DFT results

## Cd2Zn3S4Se [#119]
r2SCAN meta-GGA results
electron effective mass: 0.17 electron masses